DFT results

| Compound | Symmetry | Case | Theory | Remark | Result |
|---|---|---|---|---|---|
| spinel MgSc₂Se₄ | - | - | r2SCAN+SOC | - | spin-orbit split-off energy 0.41 eV; valence-band spin splitting Δv 0.00 meV; linear-in-k valence-band spin-splitting parameter 0.00 eV Å; conduction-band spin splitting 0.00 meV; conduction band spin splitting parameter αc 0.00 eV Å |
| Cl18 Lu1 Ta6 | R-3, rhombohedral | - | r2SCAN+rVV10 shifted to the HSE06 gap | - | refractive index extrapolated to infinite wavelength 2.33; ion-clamped dielectric constant 5.45; 589 nm refractive index 1.73; Δn (long-wavelength limit) 0.002 |
| double perovskite Ba₂ZnMoO₆ | - | Al_Zn, growth conditions most conducive to defect formation | r2SCAN with HSE06 band edges | further charges may be stable | formation energy at the VBM for charge state +1 -2.67 eV |
| Au2 Ga9 Sr3 | Immm, orthorhombic | - | r2SCAN meta-GGA | - | Bader partial charge averaged over Sr sites 1.34 e; Bader partial charge averaged over Au sites -0.96 e; Bader partial charge averaged over Ga sites -0.23 e |
| cubic CaF₂(110)/cubic InAs(110) heterojunction | - | - | r2SCAN+rVV10 with HSE06 band edges | - | valence band offset ΔEv (positive if lower in InAs) -4.76 eV; conduction band offset ΔEc (positive if lower in InAs) 4.44 eV |
| F1 O7 Ta3 | Cmmm, orthorhombic | - | r2SCAN meta-GGA | - | Vzz(F) 14.1 ×10²¹ V/m²; asymmetry parameter of the electric field gradient at F 0.08 |
| Bi1 I1 O2 Sr1 | Cmcm, orthorhombic | T = 600 K | r2SCAN meta-GGA | - | v_median of heat carriers along the axis of largest κ 1.7 km/s; median τph (heat carriers, highest-κ direction) 3.7 ps |
| Br6 Cu2 Pu1 | P2₁/c, monoclinic | - | r2SCAN+rVV10 | - | valence-band effective DOS at 300 K 5.8e+20 cm^-3; ΔE to next VB (same spin) 0.00 eV; energy spacing ΔE between the α- and β-spin valence-band tops 0.14 eV |